Simulation summary

- K2Cd2O3 in #14, nitrogen on the oxygen site: r2SCAN Huang-Rhys factor of the defect 9.3